Task: estimate the self-consistent phonons (a learned potential corrected by r2SCAN, on DFT's structure as the potential relaxed it when warm) result for Ag₄AsSe₄Cl (space group P4/n).
Answer: anharmonicity σ, without zero-point motion, at 600 K by SCPH in a potential corrected to r2SCAN 0.45, static frequency of the softest mode that doubles the cell at 600 K by SCPH in a potential corrected to r2SCAN 17 cm⁻¹, static frequency of the lowest optical mode at Γ at 600 K by SCPH in a potential corrected to r2SCAN 31 cm⁻¹, lowest static frequency in the superlattice at 600 K by SCPH in a potential corrected to r2SCAN 17 cm⁻¹ and vibrational entropy at 600 K by SCPH in a potential corrected to r2SCAN 609 J/(mol K)